crystal  case  method  remark  result
O-Ga glass (40 at.% Ga, balance O)  nitrogen interstitial defect (N_{i})  DFT-HSE06  this method missed its lab check; a learned potential made the glass  standard deviation over sites of the vertical level above valence band (charge 0 to +1) 0.32 eV; standard deviation over sites of the vertical level above valence band (charge -1 to 0) 0.69 eV; standard deviation over sites of the vertical level above valence band (charge -3 to -2) 0.47 eV
O-Sr-Ti glass (20 at.% Sr and 20 at.% Ti, balance O)  sodium interstitial defect (Na_{i})  DFT-HSE06  this method missed its lab check; a learned potential made the glass; only 2 of 6 sites gave a value  standard deviation over sites of the vertical level above valence band (charge 0 to +1) 0.27 eV
O-Ti glass (33.3 at.% Ti, balance O)  iron interstitial defect (Fe_{i})  DFT-HSE06  this method missed its lab check; a learned potential made the glass  standard deviation over sites of the vertical level above valence band (charge +4 to +3) 0.24 eV; standard deviation over sites of the vertical level above valence band (charge +3 to +2) 0.22 eV; standard deviation over sites of the vertical level above valence band (charge +2 to +3) 0.22 eV
O-Si glass (33.3 at.% Si, balance O)  substitutional zinc impurity at the silicon site (Zn_{Si})  DFT-HSE06  this method missed its lab check; a learned potential made the glass; HSE06 spreads holes too much in silica  standard deviation over sites of the vertical level above valence band (charge -1 to 0) 0.14 eV; standard deviation over sites of the vertical level above valence band (charge -1 to -2) 0.31 eV; standard deviation over sites of the vertical level above valence band (charge -2 to -1) 0.38 eV